KIrS2 (space group R-3m) was studied in LDA, where its unit cell volume (hexagonal axes) equals 227.7 Å³ and its number of formula units Z equals 3.
Within r2SCAN, Mg2AsN3 (space group Cmc21) is found to have a unit cell volume of 287.3 Å³, a number of formula units Z of 4 and a volume per atom of 11.97 Å³.